Calculated properties

## CrRhPd2 (P4/mmm)
r²SCAN results
plasma energy ħω_p: 5.26 eV
root mean square (RMS) electron velocity on the Fermi surface: 3.53 ×10⁵ m/s
ρ_0 × λ: 6.80 ×10⁻¹⁶ Ω m²
lowest free-carrier plasma energy: 5.15 eV
max. plasma freq.: 5.48 eV
ρλ product along the best axis: 6.21 ×10⁻¹⁶ Ω m²

## Mg4CuAu3 (R-3m)
r²SCAN results
plasma energy ħω_p: 8.07 eV
root mean square (RMS) electron velocity on the Fermi surface: 12.5 ×10⁵ m/s
ρ_0 × λ: 9.71 ×10⁻¹⁶ Ω m²
lowest free-carrier plasma energy: 7.77 eV
max. plasma freq.: 8.22 eV
ρλ product along the best axis: 9.38 ×10⁻¹⁶ Ω m²

## Sc2Ni2Sn (Cmmm)
r²SCAN results
plasma energy ħω_p: 4.74 eV
root mean square (RMS) electron velocity on the Fermi surface: 5.13 ×10⁵ m/s
ρ_0 × λ: 11.9 ×10⁻¹⁶ Ω m²
lowest free-carrier plasma energy: 3.13 eV
max. plasma freq.: 5.59 eV
ρλ product along the best axis: 9.54 ×10⁻¹⁶ Ω m²

## YPtSn4 (Cmcm)
r²SCAN results
plasma energy ħω_p: 4.51 eV
root mean square (RMS) electron velocity on the Fermi surface: 6.65 ×10⁵ m/s
ρ_0 × λ: 17.0 ×10⁻¹⁶ Ω m²
lowest free-carrier plasma energy: 2.11 eV
max. plasma freq.: 5.51 eV
ρλ product along the best axis: 11.8 ×10⁻¹⁶ Ω m²

## Ba2Ir3AgSn4 (P-4m2)
r²SCAN results
plasma energy ħω_p: 3.33 eV
root mean square (RMS) electron velocity on the Fermi surface: 3.69 ×10⁵ m/s
ρ_0 × λ: 18.0 ×10⁻¹⁶ Ω m²
lowest free-carrier plasma energy: 1.85 eV
max. plasma freq.: 3.86 eV
ρλ product along the best axis: 13.6 ×10⁻¹⁶ Ω m²

## Y2Ni12Si7 (P-6)
r²SCAN results
plasma energy ħω_p: 2.24 eV
root mean square (RMS) electron velocity on the Fermi surface: 2.48 ×10⁵ m/s
ρ_0 × λ: 25.8 ×10⁻¹⁶ Ω m²
lowest free-carrier plasma energy: 1.66 eV
max. plasma freq.: 3.09 eV
ρλ product along the best axis: 15.0 ×10⁻¹⁶ Ω m²

## Mg8Zr (I4/mmm)
r²SCAN results
plasma energy ħω_p: 3.63 eV
root mean square (RMS) electron velocity on the Fermi surface: 4.29 ×10⁵ m/s
ρ_0 × λ: 19.1 ×10⁻¹⁶ Ω m²
lowest free-carrier plasma energy: 3.04 eV
max. plasma freq.: 4.59 eV
ρλ product along the best axis: 14.8 ×10⁻¹⁶ Ω m²

## Ca3Ag7Ga4 (C2/m)
r²SCAN results
plasma energy ħω_p: 4.21 eV
root mean square (RMS) electron velocity on the Fermi surface: 5.85 ×10⁵ m/s
ρ_0 × λ: 17.4 ×10⁻¹⁶ Ω m²
lowest free-carrier plasma energy: 3.60 eV
max. plasma freq.: 4.95 eV
ρλ product along the best axis: 12.9 ×10⁻¹⁶ Ω m²